DFT results

Ti3NaCs2F12 in R-3m by r2SCAN+U => net magnetization 0.11 T
Al2CuV in P4/mmm by r²SCAN => interband imaginary permittivity ε″ at 3 eV 14, interband imaginary permittivity ε″ at 5 eV 12
MgFeF6 in P-1 by r2SCAN+U => m*h (7° off [1−11]) 9.9 m0, m*h (11° off [10−1]) 35 m0
ZnCdS2 in Pmc21, (010)-oriented surface, 13.8 Å thick film by HSE06 => mean distance to the closest neighbouring atom 2.386 Å, slab thickness d between the centres of the outermost atoms 11.76 Å, shortest interatomic contact 2.346 Å
Cr13V3 in Amm2 by r²SCAN => mean atoms-in-molecules (AIM) charge on V 0.40 e, mean atoms-in-molecules (AIM) charge on Cr -0.09 e
PdPtZr6 in Pm-3 by r²SCAN => volume per atom 20.3 Å³ per atom
C10H16BrN2S4Sb in P-1 by r2SCAN+rVV10 => energy above the convex hull 136 meV atom⁻¹, cohesive energy 4.27 eV/atom, volumetric mass density 2.11 g/cm^3, ΔEf with SOC -0.134 eV/atom
Ag2TlAsSe4 in I222 by r2SCAN+rVV10 => colour parameter L* 64, CIELAB red-green coordinate a* 0.00, colour coordinate b* -1, C* 1
Ga2Ir2La3 in Pbcm by r²SCAN => formation enthalpy -0.83 eV/atom
YCaON in P4/mmm by r²SCAN => energy above the convex hull 51 meV atom⁻¹, cohesive energy 6.00 eV/atom, volumetric mass density 4.63 g/cm^3
GaOCl in Pmmn, at 300 K by r2SCAN+rVV10 => 50% quantile of the κL-weighted phonon frequency distribution 59 cm-1, 90% quantile of the κL-weighted phonon frequency distribution 232 cm-1
Am2SrRaO6 in P21/m by r²SCAN => energy above the convex hull 30 meV atom⁻¹, cohesive energy 5.51 eV/atom, volumetric mass density 9.02 g/cm^3, ΔEf with SOC -3.108 eV/atom
C14 Be2Cr by r²SCAN => number of 3d electrons per chromium atom in filled states 4.9, band center ε_3d − E_VBM of occupied Cr states -2.04 eV
Mn2AgTlCs4Cl12 in Cmmm by HSE06 => formation enthalpy -1.55 eV/atom
Sr4SeS3 in P4/mmm by r2SCAN+rVV10 => energy above the convex hull 9 meV atom⁻¹, cohesive energy 4.92 eV/atom, volumetric mass density 3.89 g/cm^3
L12 Pt3Zr, (100)-oriented surface, terminated by 2 Pt, with ZrPt beneath and, on the other side, ZrPt-terminated, with 2 Pt beneath by r²SCAN => mean specific surface energy 2.23 J m-2, mean direction-averaged surface stress (tensile positive) 3.5 N/m
ZnMgSe2 in Pmn21, vacant Mg site, in the growth limit that most favours this defect by r2SCAN+rVV10 with HSE06 band edges => E_form at the VBM (q = +4) 2.11 eV, E_form at the VBM (q = +3) 1.42 eV, E_form at the VBM (q = +2) 1.18 eV, E_form at the VBM (q = 0) 2.52 eV, E_form at the VBM (q = -1) 2.99 eV, E_form at the VBM (q = -2) 4.54 eV
C7H5Cl2NO in Cc by r2SCAN+rVV10 => ratio of bulk to shear moduli (K/G) 2.12, longitudinal speed of sound 3.50 km s⁻¹, S-wave velocity VS 1.89 km s⁻¹, vm 2.11 km s⁻¹, characteristic Debye temperature Θ 275 K, minimum lattice thermal conductivity 0.78 W/(m·K)
BiC2H2TeCl in P3 by rev-vdW-DF2 => formation enthalpy -0.33 eV/atom
V2Cu3PbO8Cl2 in Ibam by r2SCAN and HSE06 => frequency ω of the strongest infrared-active mode 715 cm-1, IR intensity of the most intense mode 2227 km/mol, summed IR intensity ΣI_IR 11769 km/mol, largest ωLO among the polar modes 931 cm-1
Al6CoRh2Ru3 in Immm, (001)-oriented surface, 12.5 Å thick film by MACE-MPA-0 (machine-learned potential) => surface energy σ 2.18 J m-2
Ti5Si3 in I4/mcm by r²SCAN => shortest Si–Si distance 2.40 Å, dNN(Ti–Si) 2.56 Å
ZrPd5Au2 in Pbam by r²SCAN => ωp 3.74 eV, vF,rms 5.59 ×10⁵ m/s, ρ·λ 22.3 ×10⁻¹⁶ Ω m², minimum unscreened plasma frequency 3.03 eV, highest plasma frequency ωp in any direction 4.73 eV, resistivity–mean free path product along the best axis 15.2 ×10⁻¹⁶ Ω m²
B2 CoZr in Pm-3m, (111)-oriented surface, terminated by half a layer of Zr, with Co beneath by r²SCAN => vacuum work function 3.16 eV